{"compound": "anti-B-sesquioxide-type Mg3N2", "space_group": "C2/m", "method": "r2SCAN", "electron mass (at 2° from a) [m_e]": 0.19, "electron mass (at 2° from the normal to the ab plane) [m_e]": 0.22, "electron mass (along b) [m_e]": 0.23}
{"compound": "TlBa2ReO6", "space_group": "No. 148", "method": "r2SCAN", "electron mass (in the ab plane) [m_e]": 1.2, "electron mass (along c) [m_e]": 0.98}
{"compound": "CsLaTiS4", "space_group": "P21/m", "method": "r2SCAN+rVV10", "electron mass (along b) [m_e]": 1.3, "electron mass (at 12° from c) [m_e]": 5.7, "electron mass (at 12° from the normal to the bc plane) [m_e]": 9.6}
{"compound": "C14H11GdN2O11", "space_group": "P-1", "method": "r2SCAN+rVV10", "electron mass (along [101]) [m_e]": 4.4, "electron mass (along [10−1]) [m_e]": 4.9}
{"compound": "KMg2ReN4", "space_group": "Pmn21", "method": "r2SCAN", "electron mass (along c) [m_e]": 1.5, "electron mass (along a) [m_e]": 2.0, "electron mass (along b) [m_e]": 3.0}
{"compound": "Sr2CrNbO6", "space_group": "No. 12", "method": "r2SCAN+U", "electron mass (normal to the bc plane) [m_e]": 0.49, "electron mass (along c) [m_e]": 0.97, "electron mass (along b) [m_e]": 0.98}
{"compound": "C14H10CuN6O4", "space_group": "No. 9", "method": "r2SCAN+rVV10", "electron mass (along c) [m_e]": 3.2}
{"compound": "NaNdP4O12", "space_group": "No. 14", "method": "r2SCAN", "electron mass (at 13° from the normal to the ab plane) [m_e]": 0.65, "electron mass (across that direction) [m_e]": 0.70}
{"compound": "Na3VO4·3H2O", "space_group": "No. 146", "method": "r2SCAN", "electron mass (in the ab plane) [m_e]": 9.6, "electron mass (along c) [m_e]": 7.1}
{"compound": "Ca3CePu2N6", "space_group": "No. 12", "method": "r2SCAN", "electron mass (along b) [m_e]": 5.2, "electron mass (at 13° from the normal to the bc plane) [m_e]": 9.1, "electron mass (at 13° from c) [m_e]": 22}
{"compound": "Ca3Mn2O6", "space_group": "No. 139", "method": "r2SCAN+U", "electron mass (in the ab plane) [m_e]": 0.73}
{"compound": "Cs2ThU3O12", "space_group": "No. 166", "method": "r2SCAN", "electron mass (in the ab plane) [m_e]": 13}
{"compound": "BiMoO4Cl", "space_group": "C2/m", "method": "r2SCAN", "electron mass (at 9° from c) [m_e]": 1.1, "electron mass (along b) [m_e]": 1.4, "electron mass (at 9° from the normal to the bc plane) [m_e]": 6.2}
{"compound": "KLi3Cu4F12", "space_group": "No. 12", "method": "r2SCAN", "electron mass (along b) [m_e]": 6.0, "electron mass (at 12° from c) [m_e]": 11, "electron mass (at 12° from the normal to the bc plane) [m_e]": 14}
{"compound": "K3Cr11S18", "space_group": "No. 12", "method": "r2SCAN", "electron mass (along b) [m_e]": 3.1, "electron mass (at 12° from c) [m_e]": 4.2, "electron mass (at 12° from the normal to the bc plane) [m_e]": 6.4}
{"compound": "Sr2GeO4", "space_group": "Pna21", "method": "r2SCAN", "electron mass (along b) [m_e]": 0.42, "electron mass (along c) [m_e]": 0.42, "electron mass (along a) [m_e]": 0.44}